DFT results

Calculations on manganic fluoride (P-1) with r²SCAN + spin-orbit coupling yield a magnetocrystalline anisotropy coefficient of 0.43 MJ/m³, a magnetic anisotropy energy (MAE) of 0.14 meV per magnetic atom, a magnetic anisotropy field HK of 1.2 T, a magnetic hardness parameter of 0.82, a theoretical limit of the magnetic energy product (BH)_max of 160 kJ/m³ and a spin-only magnetisation of 0.90 T. Calculations on Ca2PI(0001)/WS2(0001) with r²SCAN+rVV10 yield a W_sep of 0.16 J m⁻², a shortest distance across the interface of 3.70 Å and a potential step due to the interface dipole of -0.12 eV. Calculations on Sn4Sb2AsSe (Fmm2) with r²SCAN+rVV10 yield a Sn 5s contribution to N(EF) in states per eV per Sn atom of 0.11, a Sn 5p contribution to N(EF) in states per eV per Sn atom of 0.19, a Sb 5s contribution to N(EF) in states per eV per Sb atom of 0.030, a Sb 5p contribution to N(EF) in states per eV per Sb atom of 0.34, an As 4s contribution to N(EF) in states per eV per As atom of 0.016 and an As 4p contribution to N(EF) in states per eV per As atom of 0.25. Calculations on Ti4S2Se5Te (P3m1) with r²SCAN+rVV10 yield a density of states N(E) averaged over approximately EF ± 0.4 eV of 0.353 states/eV per atom. Calculations on Sr3Cu2Cd2P4 (P-3m1) with r²SCAN shifted to the HSE06 gap yield a n(0) of 3.11, an electronic dielectric constant of 9.67, a n at 589 nm of 3.78, a static electronic birefringence of 0.188, a Δn(589 nm) of 0.327 and a direct optical absorption onset E_onset at 1 μm⁻¹ of 1.81 eV. Calculations on Y2Pt3AgGe4 (P-4m2) with r2SCAN yield an average partial charge on yttrium by Bader partitioning of 1.81 e, an average partial charge on platinum by Bader partitioning of -1.33 e, an average partial charge on silver by Bader partitioning of -0.27 e and an average partial charge on germanium by Bader partitioning of 0.16 e. With r2SCAN, we obtain for ZnAl4O7 (C2/c) a bulk modulus K of 146 GPa. With PBEsol, we obtain for MgHgCdS3 (Imm2) a harmonic mean of the directional hole effective masses of 0.328 m_0, a Voigt–Reuss–Hill shear modulus of 16.99 GPa, an aggregate Young's modulus Y (VRH) of 46.55 GPa, a νH of 0.369 and a polycrystalline longitudinal elastic wave velocity vl of 4.065 km s⁻¹.